Cu(111) + 1 F + 2 S (structure 507555)
functional: PBEsol
energy referenced to the starting point: -0.77 eV

Si: silicon with 3 Si added, in charge state +2, structure ec8834
functional: r²SCAN
energy referenced to the starting point: 0.44 eV